First-principles data

We ran WC on Mo4Nb5 in P-3m1, no. 164 and found that its unit cell volume (9 atoms) is 149.2 Å³ and its volume per atom is 16.58 Å³.

When PbY4S2 in Cmcm, no. 63 is calculated with r2SCAN meta-GGA, the unit cell volume is 707.8 Å³ and the number of formula units Z is 4.

When Al2CoRu in Fm-3m, no. 225 is calculated with MACE-MPA-0 (machine-learned potential), the unit cell volume (16 atoms) is 201.8 Å³.

We ran r²SCAN+rVV10 on Ca7SiSb2O2 in I4/mmm and found that its unit cell volume is 557.5 Å³, its number of atoms in the cell is 24 and its volume per atom is 23.23 Å³.

When RbSbF3Br in P-1, no. 2 is calculated with SevenNet-l3i5 (machine-learned potential), the unit cell volume is 289.6 Å³ and the number of atoms in the cell is 12.

When Ti13Zn6O32 in R3, no. 146 is calculated with HSE06 hybrid DFT, the unit cell volume (hexagonal axes) is 1772 Å³, the number of atoms in the cell is 153 and the volume per atom is 11.58 Å³.

We ran vdW-DF3-opt2 on C2CdN2Se2 in P21/c, no. 14 and found that its unit cell volume (14 atoms) is 281.4 Å³.

We ran r2SCAN meta-GGA on Mo in P63/mmc and found that its unit cell volume (2 atoms) is 31.95 Å³ and its volume per atom is 15.97 Å³.

We ran DFT (PBE) on HfNbSiO6 in Imm2 and found that its unit cell volume is 178.8 Å³, its number of atoms in the cell is 18 and its volume per atom is 9.931 Å³.

We ran r2SCAN meta-GGA on SnNi2Y2 in Immm, no. 71 and found that its unit cell volume (Z = 2) is 198.4 Å³.

We ran DFT (PBEsol) on GeO2 in Pnma, no. 62 (remark: doubtful: it relaxed to a cell whose proportions differ from the given one's by over 8%) and found that its unit cell volume is 144.7 Å³ and its number of formula units Z is 4.

When Ti2WS6 in P-6m2, no. 187 is calculated with DFT-LDA, the unit cell volume is 158.9 Å³, the number of formula units Z is 1 and the volume per atom is 17.65 Å³.

When BiAs3S6 in Pmc21, no. 26 is calculated with r²SCAN+D3(BJ), the unit cell volume (20 atoms) is 457.8 Å³ and the volume per atom is 22.89 Å³.

When Mo4WGe3 in I4/mcm, no. 140 is calculated with r2SCAN meta-GGA, the unit cell volume is 483.8 Å³, the number of formula units Z is 4 and the volume per atom is 15.12 Å³.

When Ba3P2 in I-42d, no. 122 is calculated with r²SCAN+rVV10, the unit cell volume is 2797 Å³ and the number of atoms in the cell is 80.

When cementite (Fe3C) is calculated with r2SCAN meta-GGA, the unit cell volume is 153.9 Å³, the number of atoms in the cell is 16 and the volume per atom is 9.620 Å³.

We ran MACE-MPA-0 (machine-learned potential) on NbTiS4 in P-4m2, no. 115 and found that its unit cell volume is 109.5 Å³, its number of atoms in the cell is 6 and its volume per atom is 18.26 Å³.

We ran HSE06 hybrid DFT on HfCa6O8 in Fm-3m, no. 225 and found that its unit cell volume is 867.6 Å³ and its number of formula units Z is 4.

We ran N12 on CoY3 in Cmcm, no. 63 and found that its unit cell volume (Z = 4) is 405.2 Å³.

When BiY3Na4Te8 in R-3m, no. 166 is calculated with r²SCAN+rVV10, the unit cell volume (hexagonal axes, 48 atoms) is 1510 Å³.

When SnAlRu3Y in P63/mmc, no. 194 is calculated with optPBE-vdW, the unit cell volume is 223.4 Å³, the number of formula units Z is 2 and the volume per atom is 18.61 Å³.

We ran DFT (PBE) on C40 VSi2 in P6422, no. 181 and found that its unit cell volume is 115.7 Å³, its number of formula units Z is 3 and its volume per atom is 12.86 Å³.

When VNaO3 in Cmcm, no. 63 is calculated with r2SCAN meta-GGA, the unit cell volume is 292.6 Å³ and the number of formula units Z is 4.

When Pt2SSe3 in P2/m is calculated with PBE+D3(BJ), the unit cell volume is 230.1 Å³ and the number of formula units Z is 2.

When Sc5CuSe8 in F-43m is calculated with r2SCAN meta-GGA, the unit cell volume (Z = 4) is 1367 Å³.

When Sn7Ge in P-43m, no. 215 is calculated with DFT (PBE), the unit cell volume (8 atoms) is 280.7 Å³.

When romarchite (SnO) is calculated with r2SCAN meta-GGA, the unit cell volume (4 atoms) is 71.60 Å³.

When PuBiRb2O6 in Fm-3m, no. 225 is calculated with r2SCAN meta-GGA, the unit cell volume is 654.8 Å³, the number of formula units Z is 4 and the volume per atom is 16.37 Å³.

When Tb2Te3 in Fddd, no. 70 is calculated with r2SCAN meta-GGA, the unit cell volume is 2848 Å³ and the number of formula units Z is 16.

When Al2Ga5Sb7 in I-4m2, no. 119 is calculated with HSE06 hybrid DFT, the unit cell volume is 812.4 Å³ and the number of atoms in the cell is 28.

We ran r2SCAN meta-GGA on Cd2SeS in I41/amd, no. 141 and found that its unit cell volume (16 atoms) is 346.1 Å³.

When c-HfO2 is calculated with SevenNet-l3i5 (machine-learned potential), the unit cell volume is 130.8 Å³ and the number of atoms in the cell is 12.